compound & symmetry & functional & result \\
\hline
Sn & Pm-3m & DFT (PBEsol) & unit-cell volume 27.94 Å³; number of atoms in the cell 1 \\
GaPd$_{2}$Zr & Fm$\bar{3}$m & revPBE+D3 & unit-cell volume (16 atoms) 255.2 Å³ \\